MoS2 with 10% WS2, doped with 10^20.6 cm⁻³ Ta, grown at 800 °C with anion share 0.7 and 10^−2 bar of hydrogen, annealed at 500 °C; VASP (PBEsol with hybrid band edges) (remark: hydrogen from H2 or its compound with the anion, whichever gives it the lower chemical potential); log10 of the p-type carrier density in 1/cm³: 20.60; base-10 logarithm of the equilibrium solubility in cm⁻³: 20.55; dopant chemical potential relative to saturation: 0.162 eV
cubic SnPt<sub>2</sub>Hf (space group #225); DFT (LDA) (remark: without LO-TO splitting); ω<sub>max</sub>(Γ): 143 1/cm
GaMo<sub>2</sub>C MAX phase (space group #194); DFT (PBE); formation enthalpy: -0.13 eV/atom
tetragonal BiRhLi(001) slab (space group #129); r2SCAN+rVV10; specific surface energy: 0.42 J/m2
monoclinic SrSb<sub>2</sub> (space group #11); r2SCAN+rVV10; spectral width of the hyperbolic region: 0.00 eV; chroma C*: 4; CIELAB lightness: 74; a*: 0.00; CIE 1976 colour parameter b*: -4; flat-surface solar absorptance: 52 %
rhombohedral AgSiP (space group #160); r2SCAN+rVV10; mean atomic volume: 20.4 Å3/atom
trigonal Ga<sub>3</sub>Ir<sub>2</sub>Sc<sub>2</sub>Lu (space group #156); DFT (PBE); formation enthalpy: -0.77 eV/atom
trigonal PtK<sub>2</sub>C<sub>2</sub> (space group #164); DFT (PBEsol); polycrystalline shear modulus in the Voigt-Reuss-Hill approximation: 19.86 GPa; VRH Young's modulus: 51.69 GPa; single-crystal elastic constant C11: 40.90 GPa; single-crystal elastic constant C12: 18.20 GPa; single-crystal elastic constant C13: 10.50 GPa
rhombohedral Al<sub>2</sub>CTe(11-20) slab (space group #160), 5.4 Å film; DFT (PBEsol); specific surface energy: 0.82 J/m2
tetragonal TlHCl<sub>2</sub> (space group #140); r2SCAN+rVV10; formation enthalpy: -0.93 eV/atom
Rh/GaP(110) interface with an interlayer of 3 atomic layers of Si; DFT (PBEsol); common logarithm of the midgap density of states (DOS): 13.26 per eV and cm²; ideal work of separation: 2.81 J/m2
trigonal Au<sub>3</sub>Ba<sub>2</sub>K (space group #164); DFT (r2SCAN); flat-surface solar absorptance: 51 %; −Re(ε)/Im(ε) at a wavelength of 633 nm: 0.44; reflectivity at 633 nm: 39 %; light transmittance τ<sub>v</sub> for a 10-nm-thick layer: 77 %
LiTiIn2 (space group P4/mmm); DFT (r2SCAN) (remark: the magnetic order is undecided); maximum atomic magnetic moment μ<sub>max</sub>: 0.37 μB; volume magnetization μ<sub>0M</sub>: 0.07 T; absolute value of the spin polarization at E<sub>F</sub>: 35 %; energetic preference for ferromagnetism over the lowest-lying alternative ordering: 1 meV per magnetic atom
monoclinic AuAgO<sub>2</sub> (space group #12); hybrid DFT (HSE06); calculated band gap: 1.28 eV
tetragonal Mg<sub>6</sub>Y<sub>5</sub>Ba<sub>2</sub> (space group #139); DFT (r2SCAN); mass per unit volume: 3.48 g cm⁻³; E<sub>hull</sub> (compound itself excluded from the hull): 42 meV atom⁻¹; cohesion energy: 2.74 eV/atom; N(E<sub>F</sub>): 0.93 per eV per atom
trigonal AlTiInP<sub>3</sub> (space group #156); RPBE; net magnetization: 0.16 μB/atom
monoclinic NiLaC<sub>2</sub> (space group #9); DFT (PBEsol); electrical resistivity at 300 K: 102.2 μΩ·cm
CdTe, doped with 10^17 cm⁻³ Ag, grown at 600 °C with anion share 0.9; VASP (PBEsol with hybrid band edges); log10 of the p-type carrier density in 1/cm³: 16.79; acceptor ionization energy: 0.0983 eV; base-10 logarithm of the equilibrium solubility in cm⁻³: 19.66; dopant chemical potential relative to saturation: -0.488 eV
tetragonal Ta<sub>2</sub>CaO<sub>6</sub> (space group #123); DFT (r2SCAN); mass per unit volume: 6.85 g cm⁻³; E<sub>hull</sub> (compound itself excluded from the hull): 54 meV atom⁻¹; cohesion energy: 7.13 eV/atom
rhombohedral AgRu (space group #166); DFT (PBEsol); ρ<sub>0λ</sub> within the basal plane: 4.973 10⁻¹⁶ Ω m²; c-axis resistivity scaling figure of merit (ρ<sub>0λ</sub>): 6.347 10⁻¹⁶ Ω m²
orthorhombic SnPt<sub>2</sub>Sb (space group #62); DFT (r2SCAN); net magnetization: 0.00 μB/atom
BaPd2Sn (space group P63/mmc); DFT (r2SCAN); formation enthalpy: -0.73 eV/atom
LuAl (space group Cmcm); DFT (PBE); mass per unit volume: 7.41 g cm⁻³; E<sub>hull</sub> (compound itself excluded from the hull): 28 meV atom⁻¹; cohesion energy: 4.17 eV/atom; N(E<sub>F</sub>): 1.10 per eV per atom
BaHfTe3 (space group P63/mmc); r2SCAN+rVV10; net magnetization: 0.00 μB/atom